First-principles data

| Compound | Space group | Method | Result |
|---|---|---|---|
| WInO4 | #65 | vdW-DF-cx | unit cell volume 147.7 Å³; number of formula units Z 2 |
| Al2WO6 | #162 | r²SCAN | unit cell volume 83.70 Å³; number of atoms in the cell 9 |
| Ca3Ni4Cr(SO4)8 | #2 | r²SCAN+U | unit cell volume (Z = 1) 574.1 Å³; volume per atom 11.96 Å³ |
| SnSi6C | P-42m | SCAN+rVV10 | unit cell volume 147.8 Å³; number of formula units Z 1 |